Simulation summary

[r2SCAN+rVV10] single-layer ZrS₂ in contact with Cu(100): energy per unit area to separate the interface into unrelaxed slabs = 1.22 J/m2, interlayer distance = 2.13 Å, work function Φ of the contact = 4.68 eV, VL shift on addition of the two-dimensional layer = 0.572 eV
[r2SCAN+rVV10] single-layer MoTe₂ in contact with Ti(101̄0) (remark: the sheet didn't stay whole): energy per unit area to separate the interface into unrelaxed slabs = 2.10 J/m2, interlayer distance = 2.15 Å, work function Φ of the contact = 3.97 eV, VL shift on addition of the two-dimensional layer = 0.376 eV